1. FePt₉Sn₂ intermetallic in P4/mmm: DFT (r2SCAN) bulk modulus 229 GPa